First-principles data

With DFT-PBEsol, we obtain for ordered LiInTa1.5Nb0.5N4 [C222] a calculated electronic band gap of 0.0 eV.
With hybrid DFT (HSE06), we obtain for BiNaF4 [P4/mmm] a calculated electronic band gap of 5.0 eV.
Calculations on CrTlRbO4 [Pnma] with hybrid DFT (HSE06) yield a calculated electronic band gap of 3.5 eV.
With DFT (r2SCAN), we obtain for BaSrOI2 [Ima2] a calculated electronic band gap of 3.6 eV.